We ran MACE-MPA-0 (machine-learned potential) on YLaGeN$_{2}$O$_{2}$ (space group P3m1, #156) and found that its conventional cell volume is 121.5 Å³ and its number of atoms in the cell is 7.

When Zr$_{2}$SiGe$_{3}$ (space group Cm, #8) is calculated with MACE-MPA-0 (machine-learned potential), the conventional cell volume (24 atoms) is 427.4 Å³.

We ran DFT (PBE) on willemite-II Si$_{3}$N$_{4}$ and found that its conventional cell volume (28 atoms) is 275.6 Å³.

When Ni$_{3}$Co (space group Pnma, #62) is calculated with DFT (r2SCAN), the conventional cell volume (16 atoms) is 169.1 Å³.